Crystal & Space group & Method & Remark & E_f [eV per atom] & expt. \\
\hline
As2Te2Se & R-3m & HSE06+D3 & - & -0.05 & - \\
calcite-type FeBO3 & - & RPBE & - & -1.65 & - \\
tetragonal Ba3Zr2O7 & No. 139 & hybrid DFT (HSE06) & - & -3.29 & - \\
orthorhombic ZrTi2Co & No. 62 & DFT (r2SCAN) & - & -0.11 & - \\
Cs3Tl3PbI8 & R-3m & r2SCAN+rVV10 & - & -1.11 & - \\
tetragonal HfTi2AlN & No. 123 & DFT (r2SCAN) & - & -1.00 & - \\
beta-Ag2Te & - & DFT (PBE) & - & -0.06 & formation enthalpy -36 kJ/mol (298.15 K) \\
hexagonal KAu5 & No. 191 & DFT (r2SCAN) & - & -0.25 & - \\
monoclinic V6Ru5Ir & No. 10 & DFT (r2SCAN) & - & -0.35 & - \\
TiNbO4 & P21/c & r2SCAN+U & - & -3.10 & - \\
monoclinic La3AuSi3 & No. 12 & DFT (r2SCAN) & - & -0.88 & - \\
KLa2NbO6 & C2/m & DFT (r2SCAN) & - & -3.29 & - \\
A15 V3Sn & Pm-3n & AM05 & - & -0.12 & formation enthalpy -66.9 kJ/mol (cubic, 298 K) \\
YNiHgSn2 & I-4m2 & SCAN & - & -0.24 & - \\
hexagonal CaHfCu4Al2 & No. 187 & hybrid DFT (HSE06) & - & -0.26 & - \\
rhombohedral TcAgF6 & No. 148 & DFT (r2SCAN) & - & -1.96 & - \\
CaPdGe & P-62m & DFT (r2SCAN) & - & -0.71 & - \\
monoclinic Sr5In & No. 12 & DFT (r2SCAN) & - & -0.18 & - \\
rhombohedral SnHg2ZnTe4 & No. 160 & PET-MAD-S 1.6 (machine-learned potential) & - & -0.23 & - \\
cubic LiCo2Si & No. 225 & rMS-RPBEl & - & -0.37 & - \\
cubic BaCa3Pd & No. 221 & DFT (r2SCAN) & - & -0.32 & - \\
cubic CrCoRuSi & No. 216 & DFT (r2SCAN) & - & -0.33 & - \\
hexagonal LuYMnAl3 & No. 186 & DFT (r2SCAN) & - & -0.50 & - \\
Ni2Co5Cu & Cmmm & hybrid DFT (HSE06) & doubtful: it includes the strain energy of another functional's geometry & 0.01 & - \\
tetragonal Nb2Pd9Sb & No. 123 & DFT (r2SCAN) & - & -0.38 & - \\
tetragonal Mg2RuO4 & No. 91 & DFT (r2SCAN) & - & -2.17 & - \\
α-InCl & - & r2SCAN+D3 & - & -1.00 & formation enthalpy -0.9649 eV/atom (298.15 K) \\
triclinic RbTlCuBr6 & No. 1 & r2SCAN+U+rVV10 & - & -0.83 & - \\
tetragonal W2NiRu & No. 123 & DFT (r2SCAN) & - & 0.03 & - \\
trigonal Ti2OF5 & No. 154 & r2SCAN+U & - & -3.58 & - \\
Ti3Co2Ir3 & P-62m & PET-OMat-S (machine-learned potential) & - & -0.53 & - \\
Y3ZrCu4 & P4/mmm & DFT (r2SCAN) & - & -0.18 & - \\